{"compound": "SrGe(PO4)2", "space_group": "C2/m", "method": "r²SCAN", "volume of the conventional unit cell (24 atoms) [Å³]": 292.8}
{"compound": "NiPdTe4", "space_group": "P2/m", "method": "r2SCAN+D3(BJ)", "volume of the conventional unit cell (Z = 1) [Å³]": 140.2}
{"compound": "Au", "space_group": "Fm-3m", "method": "r²SCAN", "volume of the conventional unit cell (4 atoms) [Å³]": 70.16}
{"compound": "BaCuCo2F8", "space_group": "P-1", "method": "r2SCAN+U", "volume of the conventional unit cell [Å³]": 174.5, "number of atoms in the cell": 12}
{"compound": "KSnP", "space_group": "P63mc", "method": "PET-OMAD-S+D3(BJ) (machine-learned potential)", "volume of the conventional unit cell [Å³]": 163.0, "number of atoms in the cell": 6}
{"compound": "NbCr6SnGe5", "space_group": "P-6m2", "method": "PBEsol", "volume of the conventional unit cell [Å³]": 181.3, "number of formula units Z": 1}
{"compound": "Ni4Pd", "space_group": "R-3m", "method": "MACE-MPA-0 (machine-learned potential)", "volume of the conventional unit cell (hexagonal axes, Z = 3) [Å³]": 179.7}
{"compound": "rock-salt PbSe", "space_group": "Fm-3m", "method": "PBEsol", "volume of the conventional unit cell [Å³]": 226.3, "number of formula units Z": 4, "volume per atom [Å³]": 28.29}
{"compound": "Ga2Li2Se3S", "space_group": "C2", "method": "HISS+SOC", "volume of the conventional unit cell [Å³]": 354.6, "number of atoms in the cell": 16, "volume per atom [Å³]": 22.16}
{"compound": "cuprostibite (Cu2Sb)", "method": "PBE", "volume of the conventional unit cell (6 atoms) [Å³]": 100.1, "volume per atom [Å³]": 16.69}
{"compound": "SnMgAg2STe3", "space_group": "Cc", "method": "PET-OMAD-S (machine-learned potential)", "volume of the conventional unit cell (32 atoms) [Å³]": 957.4}
{"compound": "MgZnBe4N4", "space_group": "P-3m1", "method": "r²SCAN", "volume of the conventional unit cell (10 atoms) [Å³]": 76.20}
{"compound": "Mn3(PO4)2", "space_group": "P21/c", "method": "r2SCAN+U", "volume of the conventional unit cell [Å³]": 351.0, "number of atoms in the cell": 26, "volume per atom [Å³]": 13.50}
{"compound": "Cu5Rh", "space_group": "R32", "method": "PBEsol", "volume of the conventional unit cell (hexagonal axes) [Å³]": 212.7, "number of formula units Z": 3, "volume per atom [Å³]": 11.81}
{"compound": "Si3Ge5", "space_group": "P-43m", "method": "MACE-MPA-0 (machine-learned potential)", "volume of the conventional unit cell (8 atoms) [Å³]": 176.4, "volume per atom [Å³]": 22.05}
{"compound": "ScPdTe3", "space_group": "C2/m", "method": "r2SCAN+rVV10", "volume of the conventional unit cell (60 atoms) [Å³]": 1565}
{"compound": "Ge2TeS6", "space_group": "C2", "method": "r2SCAN+rVV10", "volume of the conventional unit cell (36 atoms) [Å³]": 964.8}
{"compound": "Be2Na2O3", "space_group": "C2/m", "method": "r²SCAN", "volume of the conventional unit cell [Å³]": 133.6, "number of formula units Z": 2, "volume per atom [Å³]": 9.540}
{"compound": "ZnNdAsO", "space_group": "P4/nmm", "method": "r²SCAN", "volume of the conventional unit cell [Å³]": 147.3, "number of formula units Z": 2}
{"compound": "Tl4ZrS4", "space_group": "P-1", "method": "r2SCAN+rVV10", "volume of the conventional unit cell [Å³]": 1185, "number of atoms in the cell": 45}
{"compound": "Cu2CeTl2Se4", "space_group": "C2/m", "method": "r2SCAN+rVV10", "volume of the conventional unit cell (18 atoms) [Å³]": 444.6}
{"compound": "VMo3S2Se6", "space_group": "Pm", "method": "r2SCAN+D3(BJ)", "volume of the conventional unit cell (Z = 1) [Å³]": 235.0}
{"compound": "Cd2Y", "space_group": "P6/mmm", "method": "HSE06", "volume of the conventional unit cell (Z = 1) [Å³]": 74.10}
{"compound": "Ga3Fe", "space_group": "P4_2/mnm", "method": "revPBE", "volume of the conventional unit cell (Z = 4) [Å³]": 263.2, "volume per atom [Å³]": 16.45}